Computed values

We ran r2SCAN+rVV10 on HgMgCs2F6 (space group Fm-3m, #225) and found that its volume per atom is 16 Å3/atom.